Calculated properties

| Compound | Symmetry | Method | Remark | Result |
|---|---|---|---|---|
| Tl2HgSiTe4 | I-42m | DFT-PBEsol | without LO-TO splitting | top zone-centre optical mode 321 cm-1 |
| Rb2TmInI6 | R-3 | r2SCAN+rVV10 | 4f levels left out | theoretical band gap 2.8 eV |